First-principles data

Task: estimate the r2SCAN result for NaBa2TcH6 in Fm-3m.
Answer: net magnetic moment μ 0.00 μB/atom